orthorhombic TbScS3 [#62]
functional: r2SCAN
electron mass (along c): 0.92 m_e
electron mass (along b): 1.3 m_e
electron mass (along a): 2.4 m_e

monoclinic ZrVAs [#11]
functional: r2SCAN
nearest neighbours (V–As): 2.50 Å
nearest neighbours (Zr–As): 2.75 Å

tetragonal La2IrGa8 [#123], recoil-free γ-ray resonance absorption by iridium-193
functional: r2SCAN
isomer shift against Ir metal (Ir): -0.04 mm/s

triclinic SrSbS2F [#2], strontium antisite on the antimony site (Sr_Sb), 2i site at (0.27, 0.6, 0.63)
functional: r2SCAN+rVV10 with HSE06 band edges
zero phonon line (electron capture at charge 0): 1.12 eV
relaxation energy (electron capture at charge 0): 1.09 eV
mean phonon energy (electron capture at charge 0): 20 meV
lower bound on the Huang Rhys factor (electron capture at charge 0): 54.8
classical barrier to nonradiative capture (electron capture at charge 0): 0.00 eV

monoclinic CH4LaNaO7P2 [#14]
functional: r2SCAN+rVV10
hole mass (along b): 7.0 m_e
hole mass (at 9° from a): 15 m_e
hole mass (at 9° from the normal to the ab plane): 22 m_e

HgSnSe [P3m1]
functional: r2SCAN+rVV10
mean phonon frequency (Hg): 49 cm-1
mean phonon frequency (Sn): 85 cm-1
mean phonon frequency (Se): 97 cm-1

CsTlCuF6 [Imma]
functional: HSE06
sizes of the largest moments within atomic spheres (Cu): 0.83 μB

trigonal Mg2CdZnS4 [#156], -1.2% isotropic strain within the (0001) plane
functional: TASK
calculated smallest direct gap: 3.544 eV

monoclinic Y3Co2Ga4 [#12]
functional: r2SCAN
elastic constant (C46): -0.3 GPa

tetragonal Sc2TaNbGe2 [#115]
functional: r2SCAN
bulk modulus: 124 GPa

Ca2Ga3Al2 [C2/m]
functional: r2SCAN
mean Bader charge (Ca): 1.31 e
mean Bader charge (Ga): -1.14 e
mean Bader charge (Al): 0.39 e

L12 TiIr3, at p = 10 GPa
functional: PBEsol
lowest optical phonon at the zone centre (negative if imaginary): 142.9 cm⁻¹

orthorhombic Na3AlAs2 [#72], positive charge carriers (holes)
functional: HSE06 + SOC
highest power factor over relaxation time (300 K): 22 ×10¹⁰ W/(m K² s)
highest power factor over relaxation time (600 K): 39 ×10¹⁰ W/(m K² s)
highest power factor over relaxation time (900 K): 45 ×10¹⁰ W/(m K² s)

hexagonal LaGaAl [#187]
functional: r2SCAN
permittivity at 633 nm (ε1): 4.6
permittivity at 633 nm (ε2): 15

Rb3CeY2O6 [C2/m]
functional: r2SCAN+U
energy above hull: 7 meV/atom
density: 5.22 g/cm³

MgPTe3 [C2/m]
functional: r2SCAN + SOC
remark: The undoped crystal's own electrons and holes change the coefficient by 10 μV/K or more up to 10¹⁸ per cm³ at 900 K, and the second set's often at heavier doping and lower temperature too. Those values hang on the gap, and on giving electrons and holes the same relaxation time. r2SCAN usually makes a gap too narrow. HSE06 gives these bands a gap of 1.44 eV
undoped conductivity over relaxation time (best conducting, 600 K): 0.00051 ×10¹⁸ per Ω m s
undoped conductivity over relaxation time (best conducting, 900 K): 0.027 ×10¹⁸ per Ω m s
undoped conductivity over relaxation time (second, 600 K): 0.00041 ×10¹⁸ per Ω m s
undoped conductivity over relaxation time (second, 900 K): 0.024 ×10¹⁸ per Ω m s
undoped conductivity over relaxation time (third, 600 K): 0.00016 ×10¹⁸ per Ω m s
undoped conductivity over relaxation time (third, 900 K): 0.0073 ×10¹⁸ per Ω m s

Fm-3m Cu(111) on F-43m ZnS(111)B, fit 4
functional: r2SCAN+rVV10
shortest distance across: 2.30 Å
interface dipole: -0.808 eV

monoclinic FeCrV4O12 [#5]
functional: r2SCAN+U
bulk modulus: 70 GPa

ZnMnSi2O6 [C2/c], at 600 K
functional: r2SCAN+U
cubic forces at classical thermal displacements percent of harmonic: 20
four phonon percent of heat carrying phonons scattering: 15
tunnelling percent of conductivity: 26

monoclinic Al2Ge2O7 [#15]
functional: r2SCAN
static dielectric constant: 7.4

monoclinic Fe2MoO6 [#9]
functional: r2SCAN+U
largest altermagnetic splitting: 0.42 eV
mean altermagnetic splitting: 0.112 eV

orthorhombic LiGaSeS [#24], +1.5% isotropic strain within the (001) plane
functional: HSEsol
calculated band gap: 3.64 eV

Ti3Fe2Pd, (110)-oriented slab, roughly 8 angstroms thick, using the ordered phase's crystallographic axes, outermost iron atoms replaced by ruthenium
functional: PBEsol
work function: 4.59 eV

monoclinic ZnCo7B16O32 [#5]
functional: r2SCAN+U
bulk modulus: 191 GPa

BaSrMgP2 [Cmc21], holes
functional: r2SCAN + SOC
Seebeck coefficient at 600 K (doping 1e+18 per cm³): 634 μV/K
Seebeck coefficient at 600 K (doping 1e+19 per cm³): 437 μV/K
Seebeck coefficient at 600 K (doping 1e+20 per cm³): 250 μV/K
Seebeck coefficient at 600 K (doping 1e+21 per cm³): 96 μV/K

cubic Al8P7As [#216]
functional: vdW-DF3-opt2
calculated band gap: 1.42 eV

rhombohedral Ag3VSeS3 [#160]
functional: r2SCAN+rVV10 and r2SCAN
remark: signs depend on the cell's orientation
piezoelectric stress coefficient (e15): -0.05 C/m²
piezoelectric stress coefficient (e22): -0.06 C/m²
piezoelectric stress coefficient (e31): -0.03 C/m²
piezoelectric stress coefficient (e33): 0.07 C/m²

orthorhombic LaYPt2 [#38], +1.6% isotropic strain within the (001) plane
functional: r2SCAN
lattice constant a: 4.596 Å
lattice constant b: 3.941 Å
lattice constant c: 10.62 Å
density: 10.67 g/cm³
mean distance to the nearest neighbour: 2.927 Å
shortest distance from Y to its first shell of neighbours: 2.960 Å

orthorhombic Na2PdSe2 [#36], conduction electrons
functional: r2SCAN + SOC
remark: The undoped crystal's own electrons and holes change the coefficient by 10 μV/K or more up to 10¹⁹ per cm³ at 900 K, and the second set's often at heavier doping and lower temperature too. Those values hang on the gap, and on giving electrons and holes the same relaxation time. r2SCAN usually makes a gap too narrow. HSE06 gives these bands a gap of 1.54 eV
Seebeck coefficient at 300 K (doping 1e+18 per cm³): -576 μV/K
Seebeck coefficient at 300 K (doping 1e+19 per cm³): -379 μV/K
Seebeck coefficient at 300 K (doping 1e+20 per cm³): -186 μV/K
Seebeck coefficient at 300 K (doping 1e+21 per cm³): -50 μV/K

orthorhombic VCoNi2 [#38]
functional: r2SCAN
mean Bader charge (V): 1.14 e
mean Bader charge (Co): -0.29 e
mean Bader charge (Ni): -0.43 e

triclinic C24H22Na2O12P4(001) slab [#2], outermost layer Na, subsurface O, from the bulk band edges
functional: r2SCAN+rVV10
surface ionization energy: 5.11 eV

trigonal BaNi2F6 [#162]
functional: r2SCAN
calculated band gap: 3.29 eV